First-principles data

r2SCAN+rVV10 run on melt-quenched amorphous germanium-antimony-selenium (25 at.% Ge, 35 at.% Sb and 40 at.% Se) (remark: a learned potential made the glass; this method failed its lab check; its conductivities tend to be low) finished: Allen–Feldman κ at 600 K = 0.165 W/(m K)